SeF (#1) / r2SCAN+rVV10 / electron effective mass for density of states calculations: 1.6 m_e / conduction-band effective DOS at room temperature: 5e+19 cm^-3 / energy separation to the next conduction band: 0.41 eV / hole effective mass: 2.5 m_e / valence band DOS mass: 5.3 m_e / effective density of states for holes at room temperature: 3.1e+20 cm^-3